r²SCAN run on YAg2 intermetallic [I4/mmm] finished: electron-phonon interaction constant λel-ph = 0.19, percentage of the electron-phonon coupling constant λ from the three lowest branches = 45 %, superconducting transition temperature = 0.00 K, Tc (anisotropic) = 0.00 K, renormalized Sommerfeld coefficient γ0(1 + λep) = 3.2 mJ/(K² mol of formula units), density of states at the Fermi level for both spins = 0.39 per eV per atom
r²SCAN run on LaRuSi2 [P21/m] finished: electron-phonon interaction constant λel-ph = 0.54, percentage of the electron-phonon coupling constant λ from the three lowest branches = 26 %, superconducting transition temperature = 1.9 K, Tc (anisotropic) = 2.5 K, superconducting transition temperature from the McMillan formula = 2.3 K, Allen–Dynes Tc = 2.3 K
PBEsol + spin-orbit coupling run on calcium gold silicide CaAu2Si2 [I4/mmm] finished: electron-phonon interaction constant λel-ph = 0.38, percentage of the electron-phonon coupling constant λ from the three lowest branches = 34 %, superconducting transition temperature = 0.14 K, Tc (anisotropic) = 0.20 K, superconducting transition temperature from the McMillan formula = 0.18 K, Allen–Dynes Tc = 0.18 K
r²SCAN run on TbPtIn intermetallic [P-62m] finished: electron-phonon interaction constant λel-ph = 0.73, percentage of the electron-phonon coupling constant λ from the three lowest branches = 21 %, superconducting transition temperature neglecting 4f magnetic moments = 3.3 K, SC transition temperature including gap anisotropy in the absence of 4f moments = 3.8 K, Tc (McMillan, no 4f moments) = 3.6 K, superconducting Tc^AD with 4f magnetism ignored = 3.7 K
r²SCAN run on Rh3Te8 [R-3] finished: electron-phonon interaction constant λel-ph = 0.35, percentage of the electron-phonon coupling constant λ from the three lowest branches = 13 %, superconducting transition temperature = 0.00 K, Tc (anisotropic) = 0.41 K, renormalized Sommerfeld coefficient γ0(1 + λep) = 11 mJ/(K² mol of formula units), density of states at the Fermi level for both spins = 0.31 per eV per atom
r²SCAN run on scandium monotelluride [P63/mmc] finished: electron-phonon interaction constant λel-ph = 0.38, percentage of the electron-phonon coupling constant λ from the three lowest branches = 23 %, superconducting transition temperature = 0.14 K, Tc (anisotropic) = 0.26 K, superconducting transition temperature from the McMillan formula = 0.17 K, Allen–Dynes Tc = 0.17 K
r²SCAN run on Y3RhZn2 intermetallic [Cmmm] finished: electron-phonon interaction constant λel-ph = 0.39, percentage of the electron-phonon coupling constant λ from the three lowest branches = 18 %, superconducting transition temperature = 0.18 K, Tc (anisotropic) = 0.21 K, superconducting transition temperature from the McMillan formula = 0.21 K, Allen–Dynes Tc = 0.21 K
r²SCAN run on bismuth nickel selenide BiNiSe [P213] finished: electron-phonon interaction constant λel-ph = 0.30, percentage of the electron-phonon coupling constant λ from the three lowest branches = 10 %, superconducting transition temperature = 0.00 K, Tc (anisotropic) = 0.00 K, renormalized Sommerfeld coefficient γ0(1 + λep) = 5.5 mJ/(K² mol of formula units), density of states at the Fermi level for both spins = 0.61 per eV per atom
r²SCAN run on G-phase Al16Ni7Ti6 finished: electron-phonon interaction constant λel-ph = 0.30, percentage of the electron-phonon coupling constant λ from the three lowest branches = 31 %, superconducting transition temperature = 0.00 K, Tc (anisotropic) = 0.00 K, renormalized Sommerfeld coefficient γ0(1 + λep) = 26 mJ/(K² mol of formula units), density of states at the Fermi level for both spins = 0.29 per eV per atom
PBEsol + spin-orbit coupling run on HfTa2 intermetallic [P63/mmc] finished: electron-phonon interaction constant λel-ph = 0.70, percentage of the electron-phonon coupling constant λ from the three lowest branches = 18 %, superconducting transition temperature = 3.2 K, Tc (anisotropic) = 3.4 K, superconducting transition temperature from the McMillan formula = 3.4 K, Allen–Dynes Tc = 3.5 K
r²SCAN run on zeta-Ti4N3 finished: electron-phonon interaction constant λel-ph = 0.50, percentage of the electron-phonon coupling constant λ from the three lowest branches = 28 %, superconducting transition temperature = 2.7 K, Tc (anisotropic) = 3.1 K, superconducting transition temperature from the McMillan formula = 3.1 K, Allen–Dynes Tc = 3.2 K
r²SCAN run on neodymium palladium germanide NdPdGe2 [Cmcm] finished: electron-phonon interaction constant λel-ph = 0.54, percentage of the electron-phonon coupling constant λ from the three lowest branches = 23 %, superconducting transition temperature neglecting 4f magnetic moments = 1.2 K, SC transition temperature including gap anisotropy in the absence of 4f moments = 1.2 K, Tc (McMillan, no 4f moments) = 1.3 K, superconducting Tc^AD with 4f magnetism ignored = 1.3 K